Simulation summary

SrCa<sub>4</sub>P<sub>8</sub> (#12) by r2SCAN meta-GGA → bulk modulus 54 GPa
Nd5As4O12Cl3 (P2/c) by r2SCAN meta-GGA → bulk modulus 74 GPa
B1 calcium selenide by revPBE+D3 → bulk modulus 53 GPa [measured: bulk modulus 52 GPa (298 K, isothermal)]
Sc<sub>4</sub>Sn<sub>3</sub> (#220) by r2SCAN meta-GGA → bulk modulus 74 GPa
AgCu<sub>4</sub>(AsO<sub>4</sub>)<sub>3</sub> (#15) by r2SCAN meta-GGA → bulk modulus 90 GPa
Mg<sub>2</sub>NiPd (#225) by r2SCAN meta-GGA → bulk modulus 102 GPa
C<sub>9</sub>H<sub>10</sub>HoNO<sub>9</sub> (#2) by r2SCAN+rVV10 → bulk modulus 22 GPa
InNb<sub>2</sub>MoO<sub>6</sub> (#38) by r2SCAN meta-GGA → bulk modulus 80 GPa
Sr<sub>4</sub>Ga<sub>2</sub>O<sub>7</sub> (#14) by r2SCAN meta-GGA → bulk modulus 75 GPa
wolframite InTaO4 (P2/c) by DFT-LDA → bulk modulus 193 GPa [measured: bulk modulus 179 GPa (wolframite)]
RbCuO (#139) by r2SCAN meta-GGA → bulk modulus 31 GPa
SrMgCu2Zn2 (P-3m1) by r2SCAN meta-GGA → bulk modulus 58 GPa
Rb<sub>2</sub>Ba<sub>4</sub>O<sub>5</sub> (#164) by r2SCAN+rVV10 → bulk modulus 33 GPa
NiTi<sub>4</sub>V<sub>7</sub>O<sub>28</sub> (#146) by r2SCAN meta-GGA → bulk modulus 64 GPa
V<sub>4</sub>AuAlB<sub>2</sub> (#187) by HSE06 hybrid DFT → bulk modulus 183 GPa
rock-salt silver(I) chloride (#225) by r2SCAN+rVV10 → bulk modulus 56 GPa [measured: bulk modulus 44 GPa]
Rb<sub>2</sub>CuVSe<sub>4</sub> (#70) by r2SCAN+rVV10 → bulk modulus 22 GPa
IrPt<sub>2</sub>Pd (#123) by PET-OMat-S (machine-learned potential) → bulk modulus 230 GPa
Re<sub>4</sub>Os<sub>2</sub>Ir (#63) by r2SCAN meta-GGA → bulk modulus 406 GPa
Mn<sub>2</sub>NbGa (#225) by r2SCAN meta-GGA → bulk modulus 114 GPa
Pt3Au (R-3m) by r2SCAN meta-GGA → bulk modulus 238 GPa
Y<sub>3</sub>Rh<sub>2</sub>Ge<sub>4</sub> (#12) by r2SCAN meta-GGA → bulk modulus 107 GPa
Hf5AgSn3 (P63/mcm) by r2SCAN meta-GGA → bulk modulus 126 GPa
β-Y<sub>2</sub>NCl<sub>3</sub> (#12) by r2SCAN meta-GGA → bulk modulus 27 GPa
hcp Re (P63/mmc) by optB88-vdW → bulk modulus 362 GPa [measured: bulk modulus 372 GPa (300 K)]
calcium fluoride (CaF<sub>2</sub>) (#12) by r2SCAN meta-GGA → bulk modulus 42 GPa [measured: CaF2 (fluorite, Fm-3m): bulk modulus 81 GPa (isothermal, zero pressure)]
Ca<sub>2</sub>PtZn (#11) by r2SCAN meta-GGA → bulk modulus 49 GPa
zirconium fluoride (ZrF<sub>4</sub>) (#2) by r2SCAN meta-GGA → bulk modulus 79 GPa
CuAuGa<sub>2</sub>Te<sub>4</sub> (#82) by r2SCAN+rVV10 → bulk modulus 57 GPa
PtCr<sub>2</sub>O<sub>8</sub> (#12) by r2SCAN+rVV10 → bulk modulus 38 GPa
Ni2SnO4 (Fd-3m) by r2SCAN meta-GGA → bulk modulus 187 GPa
Co<sub>2</sub>Al<sub>3</sub> (#139) by r2SCAN meta-GGA → bulk modulus 161 GPa